We ran WC on L10 PtCo [P4/mmm] and found that its magnetic moment is 2.19 μB per formula unit. We ran r2SCAN on PtCoFe [Imm2] and found that its net moment m per formula unit is 5.41 μB.